{"formula": "cubic SiSn", "sg": "Pm-3m", "xc": "PBEsol", "unit cell volume [Å³]": 41.15, "number of atoms in the cell": 2}
{"formula": "monoclinic Ni2Cu3", "sg": "C2/m", "xc": "PET-MAD-S 1.6 (machine-learned potential)", "unit cell volume (Z = 2) [Å³]": 109.4, "volume per atom [Å³]": 10.94}
{"formula": "trigonal YCuTe2", "sg": "P3m1", "xc": "r2SCAN+rVV10", "unit cell volume [Å³]": 110.9, "number of atoms in the cell": 4}
{"formula": "LuIr2Ge2", "sg": "P4/nmm", "xc": "PBE", "unit cell volume [Å³]": 178.1, "number of atoms in the cell": 10, "volume per atom [Å³]": 17.81}
{"formula": "In3NPAs", "sg": "P3m1", "xc": "SCAN", "unit cell volume [Å³]": 136.9, "number of atoms in the cell": 6}
{"formula": "rock-salt ZnO", "sg": "Fm-3m", "xc": "LDA", "unit cell volume (8 atoms) [Å³]": 75.69}
{"formula": "trigonal Li2PdBr6", "sg": "P-31m", "xc": "r2SCAN+D3(BJ)", "unit cell volume [Å³]": 227.7, "number of atoms in the cell": 9, "volume per atom [Å³]": 25.30}
{"formula": "trigonal CdBiAs", "sg": "P3m1", "xc": "MACE-MPA-0 (machine-learned potential)", "unit cell volume [Å³]": 84.26, "number of atoms in the cell": 3}
{"formula": "pyrite-type MgTe2", "xc": "LDA", "unit cell volume (Z = 4) [Å³]": 335.3, "volume per atom [Å³]": 27.94}
{"formula": "rhombohedral Sr24SnNb15O64", "sg": "R3m", "xc": "r2SCAN", "unit cell volume (hexagonal axes) [Å³]": 4905, "number of atoms in the cell": 312, "volume per atom [Å³]": 15.72}
{"formula": "triclinic Rb2Pu3AsO12", "sg": "P1", "xc": "r2SCAN", "unit cell volume [Å³]": 311.6, "number of atoms in the cell": 18, "volume per atom [Å³]": 17.31}
{"formula": "orthorhombic ZrNiSi", "sg": "Pnma", "xc": "r2SCAN", "unit cell volume (12 atoms) [Å³]": 178.2}
{"formula": "orthorhombic LiZn2InSeS3", "sg": "Pmn21", "xc": "r2SCAN+rVV10", "unit cell volume (16 atoms) [Å³]": 344.8}
{"formula": "rhombohedral Pt3NiAl4", "sg": "R3", "xc": "EAM (force field)", "unit cell volume (hexagonal axes, Z = 3) [Å³]": 355.7}
{"formula": "LuHOS", "sg": "P21/m", "xc": "PBEsol", "unit cell volume (8 atoms) [Å³]": 113.9}
{"formula": "SnWS2Se2", "sg": "P3m1", "xc": "PBE+D3(BJ)", "unit cell volume (Z = 1) [Å³]": 124.7}
{"formula": "La3Ni", "sg": "Pnma", "xc": "r2SCAN", "unit cell volume [Å³]": 488.0, "number of atoms in the cell": 16, "volume per atom [Å³]": 30.50}
{"formula": "rhombohedral LiSnAs", "sg": "R-3m", "xc": "LAK", "unit cell volume (hexagonal axes, Z = 6) [Å³]": 438.1, "volume per atom [Å³]": 24.34}
{"formula": "monoclinic UV2O6", "sg": "C2/m", "xc": "PBEsol", "unit cell volume (Z = 2) [Å³]": 209.2}
{"formula": "SrF2", "sg": "Pnma", "xc": "PBE", "unit cell volume (12 atoms) [Å³]": 184.7}
{"formula": "hexagonal CeMgPd", "sg": "P-62m", "xc": "r2SCAN", "unit cell volume (9 atoms) [Å³]": 209.6, "volume per atom [Å³]": 23.29}
{"formula": "LiGaSi", "sg": "F-43m", "xc": "r2SCAN", "unit cell volume (Z = 4) [Å³]": 201.1}
{"formula": "monoclinic Sr3Ga2As4", "sg": "C2/m", "xc": "PBEsol", "unit cell volume (Z = 2) [Å³]": 462.3}
{"formula": "hatchite (TlAgPbAs2S5)", "xc": "r2SCAN+rVV10", "unit cell volume [Å³]": 476.6, "number of atoms in the cell": 20}
{"formula": "tetragonal NaLa3Fe4O12", "sg": "I4/mmm", "xc": "r2SCAN", "unit cell volume (40 atoms) [Å³]": 459.2}
{"formula": "ThO(CO3)", "sg": "P-62c", "xc": "r2SCAN+rVV10", "unit cell volume [Å³]": 413.3, "number of formula units Z": 6, "volume per atom [Å³]": 11.48}
{"formula": "β-tin Si", "xc": "PBEsol", "unit cell volume (4 atoms) [Å³]": 60.04}
{"formula": "orthorhombic HfTaSi2", "sg": "Cmmm", "xc": "PET-OMAD-S (machine-learned potential)", "unit cell volume (8 atoms) [Å³]": 130.4}
{"formula": "(ClO2)RhF5", "sg": "P21/c", "xc": "r2SCAN+rVV10", "unit cell volume (36 atoms) [Å³]": 466.9}
{"formula": "orthorhombic SrCaPb", "sg": "Pnma", "xc": "r2SCAN", "unit cell volume [Å³]": 427.9, "number of formula units Z": 4, "volume per atom [Å³]": 35.66}
{"formula": "tetragonal Tb2FeZn8", "sg": "P4/mmm", "xc": "PBE", "unit cell volume (11 atoms) [Å³]": 205.7}
{"formula": "trigonal PtNiAl3", "sg": "P3m1", "xc": "MACE-MPA-0 (machine-learned potential)", "unit cell volume (Z = 1) [Å³]": 75.55}